| formula | symmetry | method | result |
|---|---|---|---|
| Pd9Sn2Pb | P-3m1 | r2SCAN | unit cell volume (Z = 1) 196.5 Å³ |
| K2NaInBr6 | P21/c | r²SCAN+rVV10 | unit-cell volume 615.4 Å³; number of formula units Z 2 |
| orthorhombic Pd2Te | Pnma, orthorhombic | r2SCAN | cell volume 228.5 Å³; number of formula units Z 4 |
| orthorhombic Sc8Si4CN | Cmmm, orthorhombic | MACE-MPA-0 (machine-learned potential) | volume of the unit cell (Z = 2) 506.8 Å³ |
| monoclinic Zn3Mg5S6SeTe | Cm, monoclinic | PBEsol | unit-cell volume 728.3 Å³; number of atoms in the cell 32; volume per atom 22.76 Å³ |
| monoclinic VAs4 | C2/c, monoclinic | SevenNet-0 (machine-learned potential) | conventional cell volume (20 atoms) 390.7 Å³ |
| orthorhombic Ni3Rh3Zr2 | Pmmm, orthorhombic | PET-OMat-S (machine-learned potential) | volume of the conventional unit cell 114.8 Å³; number of atoms in the cell 8 |
| PtAg | P-3m1 | r2SCAN | volume of the conventional unit cell (Z = 2) 64.23 Å³; volume per atom 16.06 Å³ |
| Tc7Fe3 | P21 | r2SCAN | volume of the conventional unit cell 270.4 Å³; number of atoms in the cell 20 |
| monoclinic C8H12I2 | C2/c, monoclinic | r²SCAN+rVV10 | unit cell volume (Z = 4) 1017 Å³ |
| monoclinic Mg2Li3SbO6 | C2/m, monoclinic | r²SCAN+rVV10 | cell volume (Z = 2) 224.6 Å³ |
| tetragonal ZnBe2CuNi3 | I4mm, tetragonal | r2SCAN | cell volume V (Z = 2) 138.9 Å³ |
| tetragonal ZnGd2Sb4 | P-4m2, tetragonal | r²SCAN+rVV10 | unit-cell volume 183.6 Å³; number of formula units Z 1 |
| rhombohedral InCuAgPd2 | R3m, rhombohedral | PET-OMAD-S (machine-learned potential) | volume of the unit cell (hexagonal axes, Z = 3) 235.9 Å³ |
| monoclinic GaOsAs | C2/m, monoclinic | r²SCAN+rVV10 | conventional cell volume 188.5 Å³; number of formula units Z 4 |
| rock-salt tantalum carbide | Fm-3m, cubic | r2SCAN | unit cell volume 88.84 Å³; number of atoms in the cell 8; volume per atom 11.11 Å³ |